Calculated properties

Rb₂NaIrO₆ (Fm-3m) by r²SCAN + SOC -> VB split-off energy 0.019 eV, spin-splitting energy ΔE (VB) 0.00 meV, k-linear spin-splitting coefficient of the valence band 0.00 eV Å, magnitude of the conduction-band spin splitting 0.00 meV, spin-splitting strength α in the conduction band 0.00 eV Å
Ba₂CaSeO₆ (Fm-3m) by r²SCAN + SOC -> VB split-off energy 0.018 eV, spin-splitting energy ΔE (VB) 0.00 meV, k-linear spin-splitting coefficient of the valence band 0.00 eV Å, magnitude of the conduction-band spin splitting 0.00 meV, spin-splitting strength α in the conduction band 0.00 eV Å
CaMgS₂ (P4/mmm) by r²SCAN + SOC -> VB split-off energy 0.090 eV, spin-splitting energy ΔE (VB) 0.00 meV, k-linear spin-splitting coefficient of the valence band 0.00 eV Å, magnitude of the conduction-band spin splitting 0.00 meV, spin-splitting strength α in the conduction band 0.00 eV Å